First-principles data

compound, space group, theory, result
FeRu2Sn, "Fm-3m, No. 225", DFT-PBE, unit-cell volume 240.7 Å³; number of atoms in the cell 16
Ag2Ba2O5, "Pna21, No. 33", r²SCAN+U+rVV10, unit-cell volume 633.6 Å³; number of atoms in the cell 36; volume per atom 17.60 Å³
Pb2Pt4Si, "I4/mmm, No. 139", DFT-r2SCAN, unit-cell volume 293.7 Å³; number of atoms in the cell 14
MgS3Zn2, "P3m1, No. 156", MACE-MPA-0+D3(BJ) (machine-learned potential), unit-cell volume (Z = 2) 245.6 Å³